First-principles data

| Compound | Space group | Functional | Result |
|---|---|---|---|
| Ca₂GaZn | P4/mmm, #123 | r²SCAN | number of 3d electrons per zinc atom in filled states 10; centroid of the occupied Zn 3d PDOS (EF = 0) -7.16 eV; number of 4s electrons per gallium atom in filled states 1.7; centroid of the occupied Ga 4s PDOS (EF = 0) -5.77 eV; number of 4p electrons per gallium atom in filled states 3.0; centroid of the occupied Ga 4p PDOS (EF = 0) -1.34 eV |
| CuGe₃Ni₄Y₂ | P4̄m2, #115 | r²SCAN | number of 4d electrons per yttrium atom in filled states 2.1; centroid of the occupied Y 4d PDOS (EF = 0) -2.70 eV; number of 3d electrons per nickel atom in filled states 8.9; centroid of the occupied Ni 3d PDOS (EF = 0) -2.02 eV; number of 3d electrons per copper atom in filled states 9.7; centroid of the occupied Cu 3d PDOS (EF = 0) -3.10 eV |
| AlCMnSc₂ | P4/mmm, #123 | r²SCAN | number of 2p electrons per carbon atom in filled states 3.6; centroid of the occupied C 2p PDOS (EF = 0) -3.19 eV |
| MgPdTeO6 | P-31c | r²SCAN | number of 4d electrons per palladium atom in filled states 7.8; occupied Pd 4d band center relative to the valence band maximum -3.81 eV; number of 5s electrons per tellurium atom in filled states 0.7; occupied Te 5s band center relative to the valence band maximum -9.69 eV; number of 5p electrons per tellurium atom in filled states 1.2; occupied Te 5p band center relative to the valence band maximum -5.77 eV |